| Compound | Symmetry | Theory | Result |
|---|---|---|---|
| rhombohedral Mo3Ru4Zn | R-3m | PBEsol | volume of the unit cell (hexagonal axes) 339.4 Å³; number of atoms in the cell 24; volume per atom 14.14 Å³ |
| monoclinic YFeO3 | C2/m | r2SCAN+U | volume of the unit cell (20 atoms) 258.2 Å³; volume per atom 12.91 Å³ |